DFT results

Within r2SCAN+rVV10, a (010)-oriented surface of biphenyl (phenylbenzene) is found to have a surface energy per unit area of 0.14 J m-2.

Within r2SCAN, FePd4CuGa2 (P4/mmm) is found to have a mean Fe Bader volume of 10.6 Å³, a mean Pd Bader volume of 16.4 Å³, a mean Cu Bader volume of 11.2 Å³ and a mean Ga Bader volume of 11.9 Å³.